First-principles data

r²SCAN run on SrPt2CuAl (space group I-4m2) finished: cell volume V = 191.8 Å³, number of atoms in the cell = 10
PBEsol run on Ge4N3P5 (space group R3, #146) finished: cell volume V (hexagonal axes, 36 atoms) = 500.2 Å³, volume per atom = 13.89 Å³
r²SCAN run on Ag2InMg6 (space group Immm, #71) finished: cell volume V (Z = 4) = 772.9 Å³
PET-OMat-S (machine-learned potential) run on Ge6O (space group P-31m, #162) finished: cell volume V (Z = 1) = 125.1 Å³
r²SCAN run on LiCo5Se8 (space group F-43m) finished: cell volume V (56 atoms) = 1010 Å³
vdW-DF-C09 run on P3SSc4 (space group Cmmm, #65) finished: cell volume V (16 atoms) = 287.5 Å³
PBEsol run on AgNi2SbTe4 (space group I-42m, #121) finished: cell volume V (16 atoms) = 436.3 Å³
r²SCAN run on HgMgS2 (space group Cm, #8) finished: cell volume V = 387.8 Å³, number of formula units Z = 4, volume per atom = 24.24 Å³
BLYP run on KBiO2 (space group R-3m) finished: cell volume V (hexagonal axes) = 223.5 Å³, number of atoms in the cell = 12, volume per atom = 18.62 Å³
PBEsol run on AlNbO4 (space group Cmcm) finished: cell volume V (Z = 4) = 282.3 Å³
PBEsol run on zinc-blende AlAs (space group F-43m) finished: cell volume V = 183.4 Å³, number of formula units Z = 4
PET-OMat-S (machine-learned potential) run on WCr4Al (space group F-43m) finished: cell volume V = 309.6 Å³, number of formula units Z = 4, volume per atom = 12.90 Å³